Calculated properties

With r²SCAN, we obtain for Zr3Ru [P4/mmm] a volume of the unit cell (Z = 1) of 80.52 Å³.

Calculations on tetragonal CsCuTe [P4/nmm] with HSE06+D3 yield a unit cell volume (6 atoms) of 174.5 Å³.

With GGA-PBEsol, we obtain for monoclinic Al4O2Se3 [C2/m] a volume of the unit cell of 289.1 Å³ and a number of atoms in the cell of 18.

Calculations on HfCoP [P-6m2] with MACE-MPA-0 (machine-learned potential) yield a cell volume V (Z = 1) of 42.73 Å³.

With r²SCAN, we obtain for cubic Fe13Pb3 [Pm-3m] a unit cell volume of 224.8 Å³ and a number of atoms in the cell of 16.

Calculations on cubic O6Se2Sn [Pa-3] with r²SCAN yield a unit-cell volume (Z = 4) of 557.3 Å³.

With r2SCAN+rVV10, we obtain for monoclinic K2S3Ti [C2/c] a unit-cell volume of 622.8 Å³, a number of formula units Z of 4 and a volume per atom of 25.95 Å³.

With GGA-PBEsol, we obtain for rhombohedral Ta2V3W [R-3m] a unit cell volume (hexagonal axes) of 273.8 Å³ and a number of formula units Z of 3.

Calculations on rhombohedral Cu2MgZn4 [R-3m] with r2SCAN+rVV10 yield a unit-cell volume (hexagonal axes, 21 atoms) of 285.9 Å³.

Calculations on HfSnSi2O8 [I-4m2] with vdW-DF2 yield a unit cell volume of 278.6 Å³ and a number of formula units Z of 2.

Calculations on tetragonal BaCaO6Zr2 [P4/mmm] with GGA-PBE yield a unit cell volume of 148.1 Å³, a number of atoms in the cell of 10 and a volume per atom of 14.81 Å³.

Calculations on tetragonal CaGeN4SiZn [I-4] with GGA-PBEsol yield a unit-cell volume (Z = 2) of 190.6 Å³.

Calculations on Ca3V2O7 [P21] with r2SCAN+U yield a cell volume V of 276.7 Å³, a number of formula units Z of 2 and a volume per atom of 11.53 Å³.

With r²SCAN, we obtain for La2Ni2O3N [Fmmm] a volume of the conventional unit cell (Z = 4) of 419.4 Å³.

Calculations on orthorhombic LiNa2 [Cmcm] with PET-OMAD-S (machine-learned potential) yield a unit cell volume (12 atoms) of 370.7 Å³.

Calculations on Sr2Ni6Sn [C2/m] with r²SCAN yield a conventional cell volume (18 atoms) of 301.9 Å³.